* CuNiF4 (space group P21/c, #14): GW (G₀W₀@r2SCAN) VBM quasiparticle weight Z 0.66, quasiparticle residue at the bottom of the conduction band 0.65
* CaNiO3 (space group P63mc, #186): GW (G₀W₀@r2SCAN) VBM quasiparticle weight Z 0.68, quasiparticle residue at the bottom of the conduction band 0.69